According to HSE06 hybrid DFT, a B–Cu defect pair (B_Si–Cuᵢ) in alpha-quartz SiO₂ has a complex binding energy for (B_Si-Cuᵢ) (q = +1) formed from B_Si (q = 0) + Cuᵢ (q = +1) (isolated defects minus complex) of 2.36 eV and a complex binding energy for (B_Si-Cuᵢ) (q = 0) formed from B_Si (q = -1) + Cuᵢ (q = +1) (isolated defects minus complex) of 1.56 eV.
At the r2SCAN meta-GGA level, Th₂Pt₄InSn in P3̄m1, #164 shows a net magnetization of 0.00 μ_B/atom.
At the r2SCAN meta-GGA level, ScMnFe in Imma, #74 shows a dNN(Mn–Mn) of 2.52 Å, a dNN(Fe–Fe) of 2.53 Å and a shortest Sc–Fe distance of 2.97 Å.
According to r2SCAN meta-GGA, Ca₂ZnGa in Fm3̄m, #225 has a shear modulus G of 26.8 GPa, an E of 65.9 GPa, a Poisson's coefficient ν of 0.23, a density of 3.68 g/cm³, a B of 40.4 GPa and a universal anisotropy index (5G_V/GR + KV/KR − 6) of 1.8.
According to DFT (PBEsol), NaAgF2 in P63/mmc (remark: without LO-TO splitting) has a maximum zone-center phonon frequency (no LO-TO splitting) of 385 cm⁻¹.
At the DFT (PBEsol) level, B₂NP in P3m1, #156 (at 4 GPa) shows a frequency of the lowest Γ-point optical mode (negative values denote imaginary frequencies) of 264.3 cm⁻¹.
According to r2SCAN meta-GGA, YRhZn₂ in Cmcm, #63 has a resistivity–mean free path product along the worst axis of 32.1 ×10⁻¹⁶ Ω m².
At the PBE0 level, an In–Mg defect pair (In_Hf–Mg_Hf) in monoclinic HfO₂ in P2₁/c, #14 shows a complex binding energy for (In_Hf-Mg_Hf) (q = -1) formed from In_Hf (q = -1) + Mg_Hf (q = 0) (isolated defects minus complex) of 0.53 eV and a complex binding energy for (In_Hf-Mg_Hf) (q = -3) formed from In_Hf (q = -1) + Mg_Hf (q = -2) (isolated defects minus complex) of -0.33 eV.
At the r²SCAN+rVV10 with HSE06 band edges level, the PtTeSe/MoTeS vdW heterojunction shows an Ec(PtTeSe) - Ec(MoTeS) of 0.177 eV.
At the r2SCAN meta-GGA level, Cu₂MgSiSe₄ in Pmn2₁, #31 shows a pressure coefficient dω/dp of the highest optical phonon of 6.5 cm-1/GPa, a Grüneisen parameter of the highest-frequency mode of 1.02, a lowest Grüneisen parameter among modes from 50 cm-1 upward of -2.0 and a bulk modulus B of 65 GPa.
According to HSE06 + spin-orbit coupling, n-type conduction in Sr₆TeSe₃S₂ in C2/m, #12 has a thermopower S with 1e+18 carriers/cm³ at 600 K of -577 μV/K, a thermopower S with 1e+19 carriers/cm³ at 600 K of -380 μV/K, a thermopower S with 1e+20 carriers/cm³ at 600 K of -192 μV/K and a thermopower S with 1e+21 carriers/cm³ at 600 K of -52 μV/K.
According to r2SCAN meta-GGA, Mg₈AgIn₂ in P4/mmm, #123 has a width of the photon-energy range with hyperbolic dispersion of 0.00 eV and an average imaginary part of the interband relative permittivity (800–2500 nm) of 59.
According to r²SCAN+rVV10, the CdIn₄Sb₄S(100) surface in I4̄, #82 has a surface energy γ of 0.56 J/m2.
At the r2SCAN meta-GGA level, YHfCu in Cmcm shows a bulk modulus K of 84 GPa.
At the r2SCAN meta-GGA level, Ti₄AlC₃ in P6₃/mmc, #194 shows a volume of 12.0 A^3/atom.
At the r2SCAN meta-GGA level, the Cs₃Sb₂(NO₃)₃F₆(100) surface in C2/c, #15 (top layer O, then O and CsNF) shows a surface energy γ of 0.15 J/m2.
At the r2SCAN meta-GGA level, Y2ScInS6 in R3 (at 600 K) shows a frequency below which phonons contribute 50% of κL in 100 nm grains of 48 cm⁻¹ and a frequency below which phonons contribute 90% of κL in 100 nm grains of 127 cm⁻¹.
According to r²SCAN with HSE06 band edges, a native Mg interstitial in karrooite (MgTi₂O₅) (remark: further charges may be stable) has an emission linewidth at room temperature for hole capture by the +1 charge state of 0.55 eV.
According to r2SCAN meta-GGA, Zn₂InAsN₄ in I4̄, #82 has a density of 6.31 g/cm³, a signed distance to the hull of all other phases (positive above) of 21 meV per atom and an atomization energy per atom of 3.51 eV atom⁻¹.
At the r2SCAN meta-GGA level, BaMn3(PO4)3 in Imma shows a net magnetization of 0.00 μ_B/atom.
According to r2SCAN meta-GGA, In₅Sn in R32, #155 has a 5s-projected electron count per In site in the occupied bands of 1.3, an EF-referenced center of mass of the occupied In 5s partial DOS of -4.43 eV, a 5p-projected electron count per In site in the occupied bands of 1.7, an EF-referenced center of mass of the occupied In 5p partial DOS of -3.73 eV, a 5s-projected electron count per Sn site in the occupied bands of 1.6 and an EF-referenced center of mass of the occupied Sn 5s partial DOS of -6.42 eV.
According to r2SCAN meta-GGA, the Rh₂CuGa₄(011̄8) surface in R3m, #160 has a surface energy γ of 1.23 J/m2.
At the HSE06 hybrid DFT level, the NbCoGe(001) surface in Pnma, #62 (10.6 Å film) (remark: doubtful: it includes the strain energy of another functional's geometry) shows a surface energy γ of 3.07 J/m2.
According to r2SCAN meta-GGA, ScZrAg in Cmcm has a shear modulus G of 28.3 GPa, an E of 76.4 GPa, a Poisson's coefficient ν of 0.35, a density of 6.41 g/cm³, a B of 85.3 GPa and a universal anisotropy index (5G_V/GR + KV/KR − 6) of 0.90.